Formula, Symmetry, Method, Remark, Formation energy [eV per atom], measured
Hg3MgSe2Te2, R3m, HSE06, -, -0.5, -
ordered Cs0.5Rb1.5Te, #115, SevenNet-l3i5+D3(BJ) (machine-learned potential), -, -1.0, -
Ga2Rh, #140, HSE06, doubtful, -0.6, -
ZnBaO2, #152, r²SCAN+rVV10, -, -2.3, -
In2Ba3Sb4, #15, r²SCAN+rVV10, -, -0.9, -
Al2Ca8Ge, #71, r2SCAN, -, -0.2, -
PdNdAs, #194, r2SCAN, -, -1.3, -
InAuAgPd, #119, r2SCAN, -, -0.3, -
Y5TlTe5, #8, r2SCAN, -, -1.4, -
Fe3Si, #225, vdW-DF-cx, -, -0.4, "formation enthalpy = -93.8 kJ/mol, or -0.243 eV/atom (298 K)"
PbReF6, R-3, HSE06, -, -2.4, -
WCr4Al, F-43m, r2SCAN, -, 0.1, -